First-principles data

CdHgS2 (Cm, no. 8) was studied in GGA-PBEsol (remark: without LO-TO splitting), where its highest phonon wavenumber at q = 0 (without LO–TO splitting) equals 292 1/cm. Within GGA-PBEsol, Tl2CdSiSe4 (I-42m, no. 121) (remark: without LO-TO splitting) is found to have a highest phonon wavenumber at q = 0 (without LO–TO splitting) of 390 1/cm. CuN4H12I4 (C2/m) was studied in r2SCAN+rVV10 (remark: without LO-TO splitting), where its highest phonon wavenumber at q = 0 (without LO–TO splitting) equals 3473 1/cm. Within SevenNet-0 (machine-learned potential), VCdAg2Te4 (I-42m, no. 121) (-1% uniaxial strain parallel to [001]) (remark: without LO-TO splitting) is found to have a highest phonon wavenumber at q = 0 (without LO–TO splitting) of 201 1/cm. VZrSi (P4/nmm, no. 129) was studied in r²SCAN (remark: without LO-TO splitting), where its highest phonon wavenumber at q = 0 (without LO–TO splitting) equals 383 1/cm. Al2ZnSiN4 (I-42m, no. 121) was studied in PET-MAD-S 1.6 (machine-learned potential) (remark: without LO-TO splitting), where its highest phonon wavenumber at q = 0 (without LO–TO splitting) equals 813 1/cm. Within LDA, BiAlPAs (P-4m2) (remark: without LO-TO splitting) is found to have a highest phonon wavenumber at q = 0 (without LO–TO splitting) of 387 1/cm. Ag5Co2F12 (C2/m) was studied in PBEsol+U (remark: without LO-TO splitting), where its highest phonon wavenumber at q = 0 (without LO–TO splitting) equals 557 1/cm. CuNb (P4/mmm, no. 123) was studied in MACE-MPA-0 (machine-learned potential) (remark: without LO-TO splitting), where its highest phonon wavenumber at q = 0 (without LO–TO splitting) equals 216 1/cm. Ba2CdCu (R3m) was studied in r²SCAN (remark: without LO-TO splitting), where its highest phonon wavenumber at q = 0 (without LO–TO splitting) equals 131 1/cm. GaCuGe (F-43m, no. 216) was studied in vdW-DF3-opt2 (remark: without LO-TO splitting), where its highest phonon wavenumber at q = 0 (without LO–TO splitting) equals 181 1/cm. MoCr2Sr3O9 (P-3m1, no. 164) was studied in r2SCAN+U (remark: has imaginary modes; without LO-TO splitting), where its highest phonon wavenumber at q = 0 (without LO–TO splitting) equals 809 1/cm. Within HSE, Cd4ZnSTe4 (R3m) (-1% biaxial strain in the (11-20) plane) (remark: without LO-TO splitting) is found to have a highest phonon wavenumber at q = 0 (without LO–TO splitting) of 275 1/cm. Within HSE, Cu4LiNb (F-43m, no. 216) (remark: without LO-TO splitting) is found to have a highest phonon wavenumber at q = 0 (without LO–TO splitting) of 363 1/cm. GeS2 (Pnnm, no. 58) was studied in vdW-DF2 (remark: without LO-TO splitting), where its highest phonon wavenumber at q = 0 (without LO–TO splitting) equals 417 1/cm. Within LDA, Ge4S2SeTe (P4mm, no. 99) (remark: without LO-TO splitting) is found to have a highest phonon wavenumber at q = 0 (without LO–TO splitting) of 258 1/cm.